First-principles data

Within DD-RSH-CAM, W on Nb's site in InNbO4 [C2/m] is found to have a transition level above valence band (+1/0) of 4.59 eV and a transition level below conduction band (+1/0) of 1.91 eV.

A missing bismuth atom in KBiS<sub>2</sub> (potassium bismuth disulfide) [R-3m] was studied in r²SCAN+rVV10 with HSE06 band edges (remark: further charges may be stable), where its transition level above valence band (+1/-3) equals 1.05 eV and its transition level below conduction band (+1/-3) equals 1.09 eV.

Within r2SCAN, interstitial Al in amorphous La2O3 (mean over sites) (remark: the same calculation in HSE06 failed its lab check; a learned potential made the glass) is found to have a transition level above valence band (+3/+2) of 3.12 eV, a transition level above valence band (+2/+1) of 3.24 eV and a transition level above valence band (+3/+1) of 3.18 eV.

Within HSE06, a substitutional nitrogen impurity at the oxygen site in Ca<sub>2</sub>ZrTiSi<sub>2</sub>O<sub>10</sub> [P-1] (crystallographic site 2i, (x, y, z) = (0.39, 0.24, 0.57)) is found to have a transition level above valence band (+3/+2) of 0.69 eV, a transition level below conduction band (+3/+2) of 4.32 eV, a transition level above valence band (+2/+1) of 1.95 eV, a transition level below conduction band (+2/+1) of 3.07 eV, a transition level above valence band (+1/-1) of 2.32 eV and a transition level below conduction band (+1/-1) of 2.69 eV.

Within DD-RSH-CAM, a missing arsenic atom in Ca<sub>3</sub>Al<sub>2</sub>As<sub>4</sub> [C2/c] (8f site at (0.15, 0.09, 0.94)) (remark: further charges may be stable) is found to have a transition level above valence band (-1/-3) of 1.78 eV and a transition level below conduction band (-1/-3) of 0.09 eV.

The lithium interstitial in SnO (stannous oxide) [Pmn2<sub>1</sub>] was studied in HSE06, where its transition level above valence band (+1/0) equals 2.04 eV and its transition level below conduction band (+1/0) equals 0.04 eV.

A tantalum-on-neodymium antisite defect in double perovskite Sr<sub>2</sub>NdTaO<sub>6</sub> was studied in r²SCAN with HSE06 band edges (remark: 4f levels left out), where its transition level above valence band (+2/+1) equals 4.46 eV and its transition level below conduction band (+2/+1) equals 0.82 eV.

A missing oxygen atom in burpalite (Na<sub>2</sub>CaZrSi<sub>2</sub>O<sub>7</sub>F<sub>2</sub>) (4e Wyckoff site, (x, y, z) = (0.13, 0.52, 0.23)) was studied in r²SCAN with HSE06 band edges (remark: further charges may be stable), where its transition level above valence band (+2/0) equals 3.69 eV and its transition level below conduction band (+2/0) equals 3.04 eV.

Within r²SCAN with HSE06 band edges, a substitutional nitrogen impurity at the oxygen site in moskvinite-(Y) (KNa<sub>2</sub>YSi<sub>6</sub>O<sub>15</sub>) (Wyckoff position 8h (0, 0.12, 0.41)) (remark: further charges may be stable) is found to have a transition level above valence band (0/-1) of 2.85 eV and a transition level below conduction band (0/-1) of 3.86 eV.

Si on N's site in C4H6AgN3 [I-42d] (site 16e at 0.12 0.72 0.23) was studied in HSE06, where its transition level above valence band (+1/0) equals 0.31 eV, its transition level below conduction band (+1/0) equals 3.96 eV, its transition level above valence band (0/-1) equals 1.99 eV and its transition level below conduction band (0/-1) equals 2.28 eV.

Bi on Ag's site in AgBi4F13 [I-4] was studied in HSE06 (remark: further charges may be stable), where its transition level above valence band (+2/+1) equals 3.94 eV and its transition level below conduction band (+2/+1) equals 1.72 eV.

Within r²SCAN with HSE06 band edges, F vacancy in BaSr2AlO4F [I4/mcm] is found to have a transition level above valence band (+1/0) of 3.20 eV, a transition level below conduction band (+1/0) of 2.92 eV, a transition level above valence band (0/-1) of 4.77 eV and a transition level below conduction band (0/-1) of 1.35 eV.

A missing bismuth atom in sillenite-type Bi<sub>12</sub>GeO<sub>20</sub> was studied in r²SCAN with HSE06 band edges (remark: further charges may be stable), where its transition level above valence band (+2/+1) equals 0.63 eV, its transition level below conduction band (+2/+1) equals 2.99 eV, its transition level above valence band (+1/-3) equals 1.20 eV and its transition level below conduction band (+1/-3) equals 2.43 eV.

A substitutional lanthanum impurity at the barium site in Ba<sub>3</sub>Sr<sub>3</sub>Sb<sub>2</sub>N<sub>2</sub> [P6<sub>3</sub>/mmc] was studied in r²SCAN+rVV10 with HSE06 band edges (remark: further charges may be stable), where its transition level above valence band (+1/0) equals 1.34 eV and its transition level below conduction band (+1/0) equals 0.01 eV.

Within HSE06, a substitutional chromium impurity at the tin site in BeSnAsP [I2<sub>1</sub>2<sub>1</sub>2<sub>1</sub>] is found to have a transition level above valence band (0/-1) of 0.42 eV, a transition level below conduction band (0/-1) of 0.96 eV, a transition level above valence band (-1/-2) of 1.20 eV and a transition level below conduction band (-1/-2) of 0.18 eV.

Within HSE06, the hydrogen interstitial in SrLaGaO<sub>4</sub> (strontium lanthanum gallate) [I4mm] is found to have a transition level above valence band (+1/-1) of 3.44 eV and a transition level below conduction band (+1/-1) of 1.35 eV.

Within HSE06, Ag on Mg's site in AgMg2InSe4 [Cm] (site 2a at 0.23 0 0.58) (remark: further charges may be stable) is found to have a transition level above valence band (0/-1) of 0.36 eV and a transition level below conduction band (0/-1) of 0.80 eV.

Within HSE06, Al on Ga's site next to a vacancy of Ga in β-Ga2O3 [C2/m] (remark: Al_Ga–v_Ga can rearrange into a lower defect) is found to have a transition level above valence band (0/-1) of 1.27 eV and a transition level below conduction band (0/-1) of 2.91 eV.

Within HSE06, a substitutional silicon impurity at the nitrogen site in cubic spinel germanium(IV) nitride (remark: further charges may be stable) is found to have a transition level above valence band (+3/+1) of 1.64 eV, a transition level below conduction band (+3/+1) of 1.80 eV, a transition level above valence band (+1/0) of 2.94 eV, a transition level below conduction band (+1/0) of 0.50 eV, a transition level above valence band (0/-1) of 3.13 eV and a transition level below conduction band (0/-1) of 0.31 eV.

Within PBE0, Al on Ge's site next to F on O's site in alpha-quartz GeO2 [P3121] is found to have a transition level above valence band (+1/0) of 0.96 eV.

Within HSE06, a substitutional chlorine impurity at the oxygen site in α-hafnium molybdate (crystallographic site 12i, (x, y, z) = (0.05, 0.36, 0.8)) is found to have a transition level above valence band (+1/0) of 3.50 eV and a transition level below conduction band (+1/0) of 1.17 eV.

Within r²SCAN+rVV10 with HSE06 band edges, a selenium-on-bismuth antisite defect in orthorhombic BiSbSe<sub>3</sub> is found to have a transition level above valence band (+1/-1) of 0.54 eV and a transition level below conduction band (+1/-1) of 0.80 eV.

Within HSE06, a missing germanium atom in olivine-type Mg<sub>2</sub>GeSe<sub>4</sub> (remark: further charges may be stable) is found to have a transition level above valence band (-3/-4) of 2.14 eV.

A substitutional oxygen impurity at the phosphorus site in MgBeSi<sub>2</sub>P<sub>4</sub> [I-4] was studied in r²SCAN with HSE06 band edges, where its transition level above valence band (+1/0) equals 1.22 eV, its transition level below conduction band (+1/0) equals 0.76 eV, its transition level above valence band (0/-1) equals 1.36 eV and its transition level below conduction band (0/-1) equals 0.62 eV.